DFT results

With r2SCAN, we obtain for LaNiCuGa5 in No. 44 a Re εr at 633 nm wavelength of -4.4 and an imaginary relative permittivity (2nk) at 633 nm of 29.
With r2SCAN, we obtain for Ca4As2N in No. 139 a Re εr at 633 nm wavelength of 2.9 and an imaginary relative permittivity (2nk) at 633 nm of 0.28.
With r2SCAN+rVV10, we obtain for In2Ta3Se6 in P-6m2 a Re εr at 633 nm wavelength of 9.6 and an imaginary relative permittivity (2nk) at 633 nm of 8.7.
Calculations on La2Pd9Al16 in Immm with r2SCAN yield a Re εr at 633 nm wavelength of -4.3 and an imaginary relative permittivity (2nk) at 633 nm of 17.
With r2SCAN, we obtain for Zr6MnSi2 in No. 189 a Re εr at 633 nm wavelength of -0.87 and an imaginary relative permittivity (2nk) at 633 nm of 20.
With r2SCAN, we obtain for Sc3As2Se in No. 71 a Re εr at 633 nm wavelength of 8.0 and an imaginary relative permittivity (2nk) at 633 nm of 7.7.
Calculations on Y2RuIrGa4 in Amm2 with r2SCAN yield a Re εr at 633 nm wavelength of 0.61 and an imaginary relative permittivity (2nk) at 633 nm of 15.
Calculations on Ca3Y3Ni4 in Amm2 with r2SCAN yield a Re εr at 633 nm wavelength of -4.2 and an imaginary relative permittivity (2nk) at 633 nm of 16.
Calculations on Fe5Co3 in No. 123 with r2SCAN yield a Re εr at 633 nm wavelength of -1.8 and an imaginary relative permittivity (2nk) at 633 nm of 17.
Calculations on YPt7Sn2P2 in No. 139 with r2SCAN yield a Re εr at 633 nm wavelength of 6.0 and an imaginary relative permittivity (2nk) at 633 nm of 25.
Calculations on Pd2CuSn in No. 123 with r2SCAN yield a Re εr at 633 nm wavelength of -6.6 and an imaginary relative permittivity (2nk) at 633 nm of 18.
With r2SCAN, we obtain for RhPt2B in Pmmn a Re εr at 633 nm wavelength of -11 and an imaginary relative permittivity (2nk) at 633 nm of 17.
With r2SCAN, we obtain for BaPd2AuP in No. 129 a Re εr at 633 nm wavelength of 3.0 and an imaginary relative permittivity (2nk) at 633 nm of 16.
With r2SCAN, we obtain for TaNbSi in No. 69 a Re εr at 633 nm wavelength of 7.1 and an imaginary relative permittivity (2nk) at 633 nm of 25.
With r2SCAN, we obtain for ScNb2Si2 in No. 127 a Re εr at 633 nm wavelength of 8.1 and an imaginary relative permittivity (2nk) at 633 nm of 24.
With r2SCAN, we obtain for ThPtGa in P-62m a Re εr at 633 nm wavelength of 0.17 and an imaginary relative permittivity (2nk) at 633 nm of 26.